DFT results

r²SCAN+rVV10 run on Au2 In2 Pt1 (space group P-3m1, trigonal) finished: cell volume (Z = 1) = 103.2 Å³